Calculated properties

Within a symmetry test for piezoelectricity, RbBaTiTaO$_{6}$ (P6$_{3}$/mmc, no. 194) is found to have a maximum piezoelectric energy-harvesting FOM (e$_{31}$,f)²/(ε_0ε_r) of 0.0 GPa, a hydrostatic piezoelectric coefficient d$_{h}$ of 0.0 pC/N, a largest shear component of the piezoelectric tensor d$_{ij}$ of 0.0 pC/N and a maximum thickness-shear mode (TSM) coupling k² of 0.0 %.